Formula	Functional	Remark	VBO (barrier for holes) [eV]	IPE threshold [eV]	measured
a-Si3N4/GaN(000-1)	r²SCAN with HSE06 band edges	this method missed its lab check	-0.14	3.91	the interface of GaN with Si3N4: valence band offset = 0.6 eV (Si3N4's edge is the higher, MBE film, in situ XPS)